DFT results

Compound	Symmetry	Functional	Result
Al8 Y1 Zr3	P3m1, no. 156	r²SCAN	convex hull distance ΔE$_{hull}$ 24 meV per atom; atomization energy per atom 4.74 eV/atom; DOS at the Fermi level 0.40 per eV per atom; bare Sommerfeld coefficient 11.3 mJ/(mol K²); mass per unit volume 4.40 g/cc
Hg1 Se2 Zn1	Pmn2$_{1}$, no. 31	r2SCAN+rVV10	constant-volume heat capacity at 50 K 43.2 J/(mol K); constant-volume heat capacity at 100 K 73.6 J/(mol K); constant-volume heat capacity at 200 K 91.6 J/(mol K); constant-volume heat capacity at 298 K 96.0 J/(mol K); constant-volume heat capacity at 600 K 98.8 J/(mol K); constant-volume heat capacity at 1000 K 99.6 J/(mol K)
Ga5 La3	Cmcm, no. 63	r²SCAN	convex hull distance ΔE$_{hull}$ 57 meV per atom; atomization energy per atom 3.98 eV/atom; DOS at the Fermi level 0.53 per eV per atom; bare Sommerfeld coefficient 10.00 mJ/(mol K²); mass per unit volume 6.37 g/cc
wurtzite-stannite Cu$_{2}$MgSiS$_{4}$	-	r2SCAN, harmonic	ω$_{upper}$/ω$_{lower}$ of the lowest phonon gap (r2SCAN, 1 if none) 1.04; ZPVE (r²SCAN) 45.7 meV per atom; r²SCAN-calculated S$_{vib}$ at 298 K 217.6 J/(mol K)
Ca4 N2 Pb1 Tl1	Amm2, no. 38	r²SCAN	convex hull distance ΔE$_{hull}$ 0.0 meV per atom; atomization energy per atom 3.69 eV/atom; DOS at the Fermi level 0.20 per eV per atom; bare Sommerfeld coefficient 3.84 mJ/(mol K²); mass per unit volume 5.62 g/cc; E$_{form}$ (SOC) -0.861 eV/atom
BaRh2P2	I4/mmm	r²SCAN	constant-volume heat capacity at 50 K 35.0 J/(mol K); constant-volume heat capacity at 100 K 70.0 J/(mol K); constant-volume heat capacity at 200 K 103.5 J/(mol K); constant-volume heat capacity at 298 K 114.0 J/(mol K); constant-volume heat capacity at 600 K 122.0 J/(mol K); constant-volume heat capacity at 1000 K 123.5 J/(mol K)
Ce5AcN6	C2/m	r²SCAN	convex hull distance ΔE$_{hull}$ 23 meV per atom; atomization energy per atom 5.95 eV/atom; DOS at the Fermi level 0.90 per eV per atom; bare Sommerfeld coefficient 25.4 mJ/(mol K²); mass per unit volume 8.18 g/cc; E$_{form}$ (SOC) -1.612 eV/atom
CsCuRu2O8	R-3	r2SCAN+U	convex hull distance ΔE$_{hull}$ 62 meV per atom; DOS at the Fermi level 0.34 per eV per atom; bare Sommerfeld coefficient 9.5 mJ/(mol K²); mass per unit volume 4.30 g/cc